1. Cd4Cu4S7Se (P3m1): PET-OMAD-S (machine-learned potential) volume per atom 20.8 Å³/atom
2. Zn2Si (Fm-3m), -1% equibiaxial strain in (001): HSE06 volume per atom 17.0 Å³/atom
3. Hf3NiP2 (Pnma): r²SCAN volume per atom 16.2 Å³/atom
4. AgPdTeO6 (P-31c): r²SCAN volume per atom 12.2 Å³/atom